First-principles data

ZrGeSeS3 in Cmc21 / r2SCAN+rVV10 / phonon free energy at 50 K: 39 meV/atom / phonon free energy at 100 K: 36 meV/atom / phonon free energy at 200 K: 21 meV/atom / phonon free energy at 298 K: -5 meV/atom / phonon free energy at 600 K: -125 meV/atom / phonon free energy at 1000 K: -342 meV/atom
Co2PdPt in Cmmm / r2SCAN meta-GGA / resistivity × MFP, worst axis: 9.70 ×10⁻¹⁶ Ω m² / transport spin polarization: 32 %
double perovskite Ba2NiMoO6 in Fm-3m / r2SCAN+U (remark: without LO-TO splitting) / highest-frequency Γ mode without LO–TO splitting: 778 cm^-1
C16H9N3O2 in Cc / r2SCAN+rVV10 / c-axis electron effective mass: 2.8 m0 / electron effective mass along the b axis: 3.4 m0